Crystal; Symmetry; Functional; Result
NbFeNi₄; F4̄3m; r2SCAN; "convex hull distance ΔE_hull 97 meV/atom; atomization energy per atom 5.08 eV per atom; DOS(E_F) 1.23 per eV per atom; bare Sommerfeld coefficient 17.40 mJ/(mol K²); calculated density 8.89 g/cm3"
HfCuAuIn; F-43m; r2SCAN; "convex hull distance ΔE_hull 101 meV/atom; atomization energy per atom 4.32 eV per atom; DOS(E_F) 0.30 per eV per atom; bare Sommerfeld coefficient 2.80 mJ/(mol K²); calculated density 12.99 g/cm3; energy of formation including the spin-orbit interaction -0.316 eV per atom"
FeAl2B2; P4/mbm; r2SCAN; "convex hull distance ΔE_hull 66 meV/atom; atomization energy per atom 4.97 eV per atom; DOS(E_F) 0.30 per eV per atom; bare Sommerfeld coefficient 3.55 mJ/(mol K²); calculated density 4.58 g/cm3"
Ag₇S₂F₂; C2/m; r2SCAN; "convex hull distance ΔE_hull 79 meV/atom; atomization energy per atom 2.96 eV per atom; DOS(E_F) 0.09 per eV per atom; bare Sommerfeld coefficient 2.3 mJ/(mol K²); calculated density 7.42 g/cm3"
La₂AgAl; P4/mmm; r2SCAN; "convex hull distance ΔE_hull 34 meV/atom; atomization energy per atom 3.91 eV per atom; DOS(E_F) 0.81 per eV per atom; bare Sommerfeld coefficient 7.60 mJ/(mol K²); calculated density 6.20 g/cm3"
Sc₂ZrNiCu₂In₃; Amm2; r2SCAN; "convex hull distance ΔE_hull 17 meV/atom; atomization energy per atom 4.15 eV per atom; DOS(E_F) 0.49 per eV per atom; bare Sommerfeld coefficient 10.44 mJ/(mol K²); calculated density 7.24 g/cm3"
D019 Co₃Pt; P6₃/mmc; r2SCAN; "convex hull distance ΔE_hull 0.0 meV/atom; atomization energy per atom 5.08 eV per atom; DOS(E_F) 0.49 per eV per atom; bare Sommerfeld coefficient 4.64 mJ/(mol K²); calculated density 12.87 g/cm3; energy of formation including the spin-orbit interaction -0.112 eV per atom"
Y₈SiBi₅; I4̄; r²SCAN+rVV10; "convex hull distance ΔE_hull 59 meV/atom; atomization energy per atom 4.67 eV per atom; DOS(E_F) 0.48 per eV per atom; bare Sommerfeld coefficient 16.0 mJ/(mol K²); calculated density 7.45 g/cm3; energy of formation including the spin-orbit interaction -0.916 eV per atom"
Cu5MoCl12; C2/m; r²SCAN+U+rVV10; "convex hull distance ΔE_hull 15 meV/atom; DOS(E_F) 0.32 per eV per atom; bare Sommerfeld coefficient 13.5 mJ/(mol K²); calculated density 3.66 g/cm3"
BaAu₄In₂Al; R3̄m; r2SCAN; "convex hull distance ΔE_hull 115 meV/atom; atomization energy per atom 3.49 eV per atom; DOS(E_F) 0.31 per eV per atom; bare Sommerfeld coefficient 5.84 mJ/(mol K²); calculated density 10.62 g/cm3; energy of formation including the spin-orbit interaction -0.476 eV per atom"
Y₈Ge₃PS₄; R3̄m; r2SCAN; "convex hull distance ΔE_hull 18 meV/atom; atomization energy per atom 5.55 eV per atom; DOS(E_F) 0.17 per eV per atom; bare Sommerfeld coefficient 6.2 mJ/(mol K²); calculated density 4.86 g/cm3"
Zr₂CuAl₈; P4/mmm; r2SCAN; "convex hull distance ΔE_hull 60 meV/atom; atomization energy per atom 4.38 eV per atom; DOS(E_F) 0.37 per eV per atom; bare Sommerfeld coefficient 9.7 mJ/(mol K²); calculated density 4.16 g/cm3"
La₂Ni₂I; P6̄m2; r²SCAN+rVV10; "convex hull distance ΔE_hull 0.0 meV/atom; atomization energy per atom 4.71 eV per atom; DOS(E_F) 0.87 per eV per atom; bare Sommerfeld coefficient 10.25 mJ/(mol K²); calculated density 6.77 g/cm3; energy of formation including the spin-orbit interaction -0.765 eV per atom"
LaYRhIr; F-43m; r2SCAN; "convex hull distance ΔE_hull 113 meV/atom; atomization energy per atom 5.89 eV per atom; DOS(E_F) 0.43 per eV per atom; bare Sommerfeld coefficient 4.04 mJ/(mol K²); calculated density 10.11 g/cm3; energy of formation including the spin-orbit interaction -0.721 eV per atom"
Mg3Ni7As4; C2/m; r2SCAN; "convex hull distance ΔE_hull 19 meV/atom; atomization energy per atom 3.89 eV per atom; DOS(E_F) 0.54 per eV per atom; bare Sommerfeld coefficient 17.8 mJ/(mol K²); calculated density 6.77 g/cm3"
V₂NiAl; P4/mmm; r2SCAN; "convex hull distance ΔE_hull 72 meV/atom; atomization energy per atom 4.70 eV per atom; DOS(E_F) 1.00 per eV per atom; bare Sommerfeld coefficient 9.44 mJ/(mol K²); calculated density 6.03 g/cm3"